First-principles data

## PtY2La in Cmcm
r²SCAN results
N(EF): 0.89 per eV per atom

## Sn8Bi in I4/mmm
r²SCAN results
N(EF): 0.50 per eV per atom

## InPt2MgSr in I-4m2
r²SCAN results
N(EF): 0.40 per eV per atom

## IrRh5Sc2 in Pbam
r²SCAN results
N(EF): 0.88 per eV per atom

## AlGa4Ag in C2/c
r²SCAN results
N(EF): 0.36 per eV per atom

## AlCu2Pd5 in Pbam
r²SCAN results
N(EF): 0.25 per eV per atom

## Ga3Ir4MgY2 in P-4m2
r²SCAN results
N(EF): 0.42 per eV per atom

## TiRu3P2 in Pmc21
r²SCAN results
N(EF): 0.27 per eV per atom

## AlTiSb in I4/mmm
r²SCAN results
N(EF): 0.33 per eV per atom

## Cr3N in C222_1
r²SCAN results
N(EF): 0.41 per eV per atom

## La6SiAs2S3 in C2/m
r²SCAN+rVV10 results
N(EF): 0.32 per eV per atom

## Au3Sr in Pnma
r²SCAN results
N(EF): 0.26 per eV per atom

## Cu2AgZn2 in C2/m
r²SCAN results
N(EF): 0.24 per eV per atom

## AgMg2N in Cmcm
r²SCAN results
N(EF): 0.20 per eV per atom

## Ga3PtRu2 in Cmmm
r²SCAN results
N(EF): 0.21 per eV per atom

## Ti6RuAl in C2/m
r²SCAN results
N(EF): 0.92 per eV per atom